DFT results

AlGa3NAs3 (#25) by HSEsol → calculated band gap 0.59 eV
Pt4LaBa5 (#12) by r2SCAN meta-GGA → field gradient Vzz (La) 2.19 ×10²¹ V/m², field gradient's asymmetry (La) 0.75, quadrupole coupling size (La) 10.9 MHz, highest NQR line (La) 2.20 MHz
Ca2Ba13 (#2) by r2SCAN meta-GGA → magnetic moment 0.03 μB per atom
GaBaKF6 (#149) by r²SCAN shifted to the HSE06 gap → refractive index at 589 nm (across c) 1.43, refractive index at 589 nm (along c) 1.42
GaBa2SbO6 (#225) by r2SCAN meta-GGA → rms displacement along one axis at 0 K (Ba) 0.033 Å, rms displacement along one axis at 0 K (Ga) 0.037 Å, rms displacement along one axis at 0 K (Sb) 0.027 Å, rms displacement along one axis at 0 K (O) 0.057 Å
WSi2(110) (molybdenum disilicide structure) with a Ca(111) overlayer by r²SCAN+rVV10 (remark: this method failed its lab check) → work of separation 2.17 J/m², work of adhesion (at most twice the metal's surface energy) 1.12 J/m², contact angle 0 degrees
AlNiSc4 (#216) by r2SCAN meta-GGA → nearest neighbours (Sc–Ni) 2.60 Å, nearest neighbours (Al–Al) 2.83 Å, nearest neighbours (Sc–Al) 3.00 Å
ZnPtPd2Sc4 (#166) by r2SCAN meta-GGA → formation energy -0.90 eV per atom
CoCu2Al3 (P4/mmm) by r2SCAN meta-GGA → log moment slope with log volume 1.31, hydrostatic bulk modulus 149 GPa
ZnSnSb2 (I-42d) by GAM → lowest optical phonon at the zone centre (negative if imaginary) 49.99 cm⁻¹
CrRh2Te4 (C2/m) by r2SCAN meta-GGA → electrons per atom (filled shells, Te 5p) 4.2, band centre from the Fermi level (filled shells, Te 5p) -3.87 eV
Ga2Zn2Hf3 (#71) by r2SCAN meta-GGA → quadrupole coupling size (Ga) 29.9 MHz, highest NQR line (Ga) 15.0 MHz